Task: estimate the r²SCAN result for monoclinic NbMoAs4 (niobium molybdenum arsenide) (P2/m).
Answer: cell volume 211.1 Å³, number of formula units Z 2 and volume per atom 17.59 Å³

Task: estimate the MACE-MPA-0+D3(BJ) (machine-learned potential) result for As2S3 (P21/c).
Answer: unit cell volume (20 atoms) 450.0 Å³

Task: estimate the PBE+U result for orthorhombic Ba4RuCoO8 (barium ruthenium cobalt oxide) (Cmmm).
Answer: cell volume V 442.1 Å³ and number of formula units Z 2

Task: estimate the r2SCAN+rVV10 result for monoclinic Ga8O11F2 (C2/m).
Answer: unit cell volume 975.2 Å³ and number of atoms in the cell 84

Task: estimate the r²SCAN result for tetragonal Ba3Lu2O7 (barium lutetium oxide) (I4/mmm).
Answer: cell volume (24 atoms) 400.6 Å³

Task: estimate the r²SCAN result for LaPdGe (Imm2).
Answer: volume of the conventional unit cell (Z = 4) 262.2 Å³ and volume per atom 21.85 Å³

Q: What does r²SCAN give for orthorhombic SnSe2 (tin selenide) (Fdd2)?
A: The unit cell volume is 2591 Å³, the number of formula units Z is 24 and the volume per atom is 35.99 Å³.

Task: estimate the OFR2 result for orthorhombic ordered Ga0.5Al0.5N (Pmmn).
Answer: unit-cell volume 70.88 Å³, number of atoms in the cell 8 and volume per atom 8.860 Å³

Q: What does PBEsol give for monoclinic In2Ga3Al3N8 (indium gallium aluminum nitride) (Pm)?
A: The unit-cell volume is 192.0 Å³ and the number of formula units Z is 1.

Q: What does r2SCAN+D3(BJ) give for monoclinic ordered Sb2Se1.5Te1.5 (C2/m)?
A: The unit cell volume (20 atoms) is 598.4 Å³.

Task: estimate the r2SCAN+rVV10 result for trigonal Sr3P2S8 (P-3m1).
Answer: volume of the unit cell (13 atoms) 304.5 Å³

Task: estimate the GFN1-xTB (tight binding) result for hexagonal TiN (titanium nitride) (P-62m).
Answer: unit cell volume 58.75 Å³, number of formula units Z 3 and volume per atom 9.792 Å³

Task: estimate the PET-OMAD-S (machine-learned potential) result for trigonal In2GaP3 (indium gallium phosphide) (P3m1).
Answer: unit cell volume (6 atoms) 141.9 Å³

Task: estimate the PET-OMat-S (machine-learned potential) result for tetragonal YScN2 (yttrium scandium nitride) (P4/mmm).
Answer: cell volume V (4 atoms) 52.93 Å³

Task: estimate the PET-OMAD-S (machine-learned potential) result for orthorhombic TiPtSi2 (titanium platinum silicide) (Pmn21).
Answer: volume of the conventional unit cell 120.9 Å³ and number of formula units Z 2

Q: What does r²SCAN give for monoclinic Sr16YSc15O40 (strontium yttrium scandium oxide) (Cm)?
A: The volume of the unit cell is 2102 Å³ and the number of atoms in the cell is 144.